First-principles data

We ran r²SCAN on Ga<sub>3</sub>Pt<sub>4</sub>Ge (Pm) and found that its unit cell volume is 130.4 Å³ and its number of formula units Z is 1.

We ran PET-OMAD-S (machine-learned potential) on Mg2AuInS4 (Fmm2) and found that its unit cell volume (32 atoms) is 734.2 Å³.

When UZnSbO<sub>6</sub> (P-31c) is calculated with r2SCAN+U, the unit-cell volume is 221.9 Å³ and the number of atoms in the cell is 18.

We ran EAM (force field) on Fe6Co (I4/mmm) and found that its unit cell volume is 162.9 Å³ and its number of formula units Z is 2.

We ran r²SCAN on MgCaLiSiN<sub>3</sub> (C2/m) and found that its volume of the conventional unit cell (Z = 4) is 323.7 Å³ and its volume per atom is 11.56 Å³.

We ran SevenNet-l3i5 (machine-learned potential) on W<sub>3</sub>TeO<sub>12</sub> (Pmm2) and found that its volume of the conventional unit cell is 229.7 Å³ and its number of atoms in the cell is 16.

We ran r2SCAN+rVV10 on Tl4HgI6 (P4/mnc) and found that its conventional cell volume is 813.1 Å³ and its number of atoms in the cell is 22.

When Pt<sub>3</sub>TeSe<sub>5</sub> (R3) is calculated with rVV10, the cell volume (hexagonal axes) is 610.4 Å³ and the number of formula units Z is 3.

When Mn<sub>3</sub>Li<sub>8</sub>Ge<sub>4</sub>O<sub>15</sub> (Cm) is calculated with r2SCAN+U, the cell volume V (120 atoms) is 1349 Å³.

When Hg<sub>3</sub>MgSe<sub>2</sub>Te<sub>2</sub> (Cmm2) is calculated with BEEF-vdW, the cell volume V is 543.0 Å³ and the number of formula units Z is 2.

When Ca<sub>2</sub>LiPSe (P4/mmm) is calculated with r2SCAN+D3(BJ)-ATM, the cell volume V (Z = 1) is 128.8 Å³.

When Ti<sub>2</sub>V<sub>2</sub>Si<sub>3</sub>Hf (Pmmm) is calculated with GGA-PBEsol, the volume of the conventional unit cell is 116.4 Å³ and the number of atoms in the cell is 8.

We ran r2SCAN+rVV10 on HgCsBrCl<sub>2</sub> (P3<sub>2</sub>21) and found that its volume of the conventional unit cell (Z = 3) is 489.5 Å³ and its volume per atom is 32.63 Å³.

We ran vdW-DF2 on CuNb (P6<sub>3</sub>/mmc) and found that its unit cell volume is 70.72 Å³, its number of formula units Z is 2 and its volume per atom is 17.68 Å³.

We ran MACE-MPA-0 (machine-learned potential) on CdZnSc4O8 (F-43m) and found that its unit cell volume is 715.2 Å³ and its number of atoms in the cell is 56.

When SrBi2O4 (C2/m) is calculated with r2SCAN+D3(BJ), the cell volume is 502.3 Å³ and the number of atoms in the cell is 28.

When Au2CuGa (P4/mmm) is calculated with r²SCAN, the volume of the conventional unit cell is 61.84 Å³ and the number of atoms in the cell is 4.

We ran MACE-MPA-0 (machine-learned potential) on Zn2SnSiO6 (R3) and found that its volume of the conventional unit cell (hexagonal axes) is 319.2 Å³ and its number of formula units Z is 3.

We ran SCAN on B2 AuSc and found that its unit cell volume (Z = 1) is 37.80 Å³ and its volume per atom is 18.90 Å³.

We ran GGA-PBE on millerite (nickel(II) sulfide) and found that its conventional cell volume (hexagonal axes, 18 atoms) is 252.2 Å³ and its volume per atom is 14.01 Å³.

When Zn<sub>5</sub>STe<sub>4</sub> (R3m) is calculated with LDA, the volume of the conventional unit cell (hexagonal axes) is 760.7 Å³ and the number of formula units Z is 3.

We ran r²SCAN on Pd<sub>5</sub>FeAs (P4/mmm) and found that its cell volume is 107.2 Å³, its number of formula units Z is 1 and its volume per atom is 15.32 Å³.

When Ti<sub>3</sub>B<sub>6</sub>H (R3) is calculated with r²SCAN, the unit cell volume (hexagonal axes, 30 atoms) is 236.1 Å³.

When ZrHfSeTe<sub>3</sub> (P1) is calculated with r2SCAN+D3(BJ), the cell volume V is 178.1 Å³ and the number of formula units Z is 1.